La₆Se₅S (C2/m) by r²SCAN+rVV10 => normalized first moment of the occupied S 3p projected density of states about E_F -4.76 eV
Cu₂AsO₄Cl (P2₁/m) by r²SCAN+U => zz component of the As electric-field-gradient tensor in its principal axis system -5.34 ×10²¹ V/m², η_Q(As) 0.03, magnitude of e²qQ/h at the As site 40.2 MHz, highest pure quadrupole resonance frequency of arsenic 20.1 MHz, zz component of the Cl electric-field-gradient tensor in its principal axis system -7.14 ×10²¹ V/m², η_Q(Cl) 0.63
C₁₀H₁₈N₂O₇ (Pc) by r²SCAN+rVV10 => ΔE_hull 168 meV/atom, cohesive energy of the solid 4.52 eV atom⁻¹, mass per unit volume 1.65 g cm⁻³
V2ZnGa (P4/mmm) by r²SCAN => magnitude of e²qQ/h at the Zn site 18.3 MHz, highest pure quadrupole resonance frequency of zinc 5.49 MHz, zz component of the Ga electric-field-gradient tensor in its principal axis system -7.37 ×10²¹ V/m², η_Q(Ga) 0.00, magnitude of e²qQ/h at the Ga site 30.5 MHz, highest pure quadrupole resonance frequency of gallium 15.2 MHz
Al₂Ca₃As₄ (C2/c) by the RPA on formation and cohesion (on r²SCAN's orbitals) => energy of formation from the elements within the RPA -1.09 eV atom⁻¹
SnCeLiBr₆ (P-31c) by r²SCAN+U => Ce local moment 1.01 μ_B
Sc₅GeTe₄ (1 1 0) (I4/m) by r²SCAN+rVV10 => WF 3.3 eV
Al₆Ga₂Fe (P-62m) by r²SCAN => width of the photon-energy interval showing hyperbolic behaviour 0.00 eV, C* 3, lightness L* 86, CIELAB a* 0.00, b* color value (+ yellow, − blue) -3, smallest principal plasma frequency ħω_p 2.80 eV
Y₄CBiSb (Cmcm) by r²SCAN+rVV10 => total magnetic moment per atom 0.2 μB per atom
Ga₂Mg₃Br₈ (C2/m) by r²SCAN+rVV10 => hole effective mass at 10° from the a axis 0.60 m₀, m_h* (10° from c*) 1.6 m₀, hole effective mass along [010] 2.0 m₀
Y₃B (I4/mmm) by r²SCAN => mean atomic volume 27 Å³ per atom
UPbK₂Se₄ (P2/m) by r²SCAN+rVV10 => magnitude of m_s(U) with SOC 1.89 μ_B
MnCrNb₂ (P4/mmm) by r²SCAN => Nb 4d electron count per atom (filled states) 4.2, normalized first moment of the occupied Nb 4d projected density of states about E_F -2.39 eV, Cr 3d electron count per atom (filled states) 5.1, normalized first moment of the occupied Cr 3d projected density of states about E_F -1.61 eV, Mn 3d electron count per atom (filled states) 5.9, normalized first moment of the occupied Mn 3d projected density of states about E_F -1.73 eV
chalcopyrite-ordered Ga₂SbAs, arsenic self-interstitial, in the growth limit that most favours this defect by r²SCAN+rVV10 with HSE06 band edges (remark: further charges may be stable) => E_f(q = +1, E_F = E_VBM) 2.81 eV, E_f(q = 0, E_F = E_VBM) 3.40 eV, E_f(q = -1, E_F = E_VBM) 3.84 eV
Sn₅Ir₆B₂ (P-62m) by r²SCAN => thermal pressure slope ∂P_th/∂T along a at 300 K 5.2 MPa/K, compressive thermal stress along b per unit temperature rise in a fixed cell at 300 K 5.2 MPa/K, thermal pressure slope ∂P_th/∂T along c at 300 K 4.0 MPa/K
PdRh₆Mo (P4/mmm) by HSE => calculated E_g 0.0 eV